Calculated properties

formula & space group & theory & result \\
\hline
CuSr$_{3}$P$_{2}$ & P3m1 & r2SCAN+rVV10 & modulus of rigidity 11 GPa; Young's modulus 29 GPa \\
ZnAu$_{2}$AgMg & P2$_{1}$/m & r²SCAN & modulus of rigidity 21.5 GPa; Young's modulus 60.3 GPa; Poisson's ratio 0.40; mass per unit volume 11.7 g cm⁻³; K 103 GPa; A$_{U}$ 19 \\